Q: What does PBEsol give for InZrF5 [Imm2] (remark: doubtful)?
A: The average electron effective mass is 2.69 m_0.

Q: What does r²SCAN give for ZnNbF6 [P63/mmc]?
A: The formation energy is -2.94 eV per atom.

Q: What does r2SCAN+rVV10 give for trigonal MoSe3TeW [#156]?
A: The energy separation between the two highest valence bands is 0.62 eV.

Q: What does r²SCAN give for Zr5Bi [P-62m]?
A: The total magnetic moment per atom is 0.02 μ_B/atom.

Q: What does PET-OMat-S (machine-learned potential) give for tetragonal Co3NbZn2 [#123]?
A: The polycrystalline shear modulus in the Voigt-Reuss-Hill approximation is 53.78 GPa, the isotropic Young's modulus in the Voigt–Reuss–Hill (VRH) scheme is 145.0 GPa, the stiffness matrix element C11 is 193.4 GPa, the stiffness matrix element C12 is 165.4 GPa, the stiffness matrix element C13 is 119.0 GPa and the stiffness matrix element C33 is 235.7 GPa.

Task: estimate the r2SCAN+rVV10 result for monoclinic MoO5Te [#14].
Answer: average net Bader charge per Mo atom 2.80 e, average net Bader charge per Te atom 2.54 e and average net Bader charge per O atom -1.07 e

Task: estimate the PBEsol result for orthorhombic AuCdZn2 [#63].
Answer: B0 104 GPa

Task: estimate the r²SCAN result for orthorhombic AlCu3La3 [#63].
Answer: La 5d PDOS at EF (states/eV/La atom) 1.18, La 4f PDOS at EF (states/eV/La atom) 0.12, Cu 3d PDOS at EF (states/eV/Cu atom) 0.097 and Al 3p PDOS at EF (states/eV/Al atom) 0.71

Task: estimate the LDA result for monoclinic Bi2BrIMg2S4 [#8].
Answer: formation energy -1.01 eV per atom

Task: estimate the PBEsol result for orthorhombic IrNi2 [#63].
Answer: mean atomic volume 11.6 Å3/atom

Q: What does PBEsol give for orthorhombic N2Ti3Zr [#74]?
A: The ρ_calc is 5.607 g/cm³, the average nearest-neighbor distance is 2.092 angstrom, the lattice parameter a is 6.147 angstrom, the unit-cell parameter b is 6.946 angstrom, the unit-cell parameter c is 7.291 angstrom and the average distance from the Zr site to its 3 nearest neighbors is 2.188 angstrom.

Task: estimate the HSE06 result for the (001) surface of Ca2FeN2 [C2/m] (ending in Fe over N, from the bulk band edges).
Answer: CBM depth below vacuum 2.03 eV